DFT results

Mo1 N5 Nb1 Zr1 in P4mm, no. 99 by r2SCAN → D$_{calc}$ 5.30 g/cm^3, ΔE vs. competing phases 155 meV atom⁻¹, cohesive energy E$_c$ 6.11 eV per atom, Fermi-level density of states 0.07 per eV per atom
F4 H1 K5 in R$\bar{3}$m, no. 166 by HSE06 → calculated VBM–CBM gap 4.64 eV